According to r²SCAN, Li4SrBi2 (R-3m) has a volume of the unit cell (hexagonal axes, 21 atoms) of 516.8 Å³ and a volume per atom of 24.61 Å³.

According to r²SCAN, YTiNO2 (I212121) has a unit cell volume (20 atoms) of 230.2 Å³ and a volume per atom of 11.51 Å³.

According to r²SCAN, anti-Ruddlesden-Popper Ca4Sb2O (I4/mmm) has a unit cell volume of 357.5 Å³, a number of formula units Z of 2 and a volume per atom of 25.54 Å³.

According to r2SCAN+rVV10, K2SrCu2Ge2Se6 (C2) has a volume of the unit cell (26 atoms) of 722.8 Å³.

At the optB88-vdW level, Rb2NbSeCl5 (I4mm) shows a cell volume V (18 atoms) of 508.8 Å³ and a volume per atom of 28.26 Å³.

At the GGA-PBEsol level, CsGeBrI2 (Pmm2) shows a conventional cell volume of 384.4 Å³, a number of formula units Z of 2 and a volume per atom of 38.44 Å³.

According to PET-OMat-S+D3(BJ) (machine-learned potential), Mg4HgSeTe4 (I-4) has a unit cell volume of 635.9 Å³ and a number of formula units Z of 2.

According to r2SCAN+rVV10, AlSnBi (I4mm) has a unit cell volume of 157.0 Å³ and a number of atoms in the cell of 6.